DFT results

Calculations on a H interstitial defect (H_i) in RhGeTe in Pbca, orthorhombic with DD-RSH-CAM yield a transition level above valence band (+1/0) of 0.50 eV and a transition level below conduction band (+1/0) of 0.00 eV.
Calculations on the O vacancy (V_O) in Au2(Se2O5)(SeO3)2 in C2/c, monoclinic (frac. coords [0.13, 0.05, 0.75], Wyckoff symbol 8f) with DD-RSH-CAM (remark: further charges may be stable) yield a transition level above valence band (+2/+1) of 2.06 eV, a transition level below conduction band (+2/+1) of 2.16 eV, a transition level above valence band (+1/0) of 2.51 eV and a transition level below conduction band (+1/0) of 1.71 eV.
Calculations on a substitutional Sn impurity at the Hf site neighboring an O interstitial (Sn_Hf–O_i) in m-HfO2 with PBE0 yield a transition level above valence band (+2/+1) of 1.31 eV, a transition level above valence band (+1/0) of 1.40 eV and a transition level above valence band (0/-2) of 2.82 eV.
Calculations on a substitutional Mg impurity at the Li site (Mg_Li) in half-Heusler LiAlGe with DFT-HSE06 yield a transition level above valence band (+1/0) of 0.40 eV and a transition level below conduction band (+1/0) of 0.01 eV.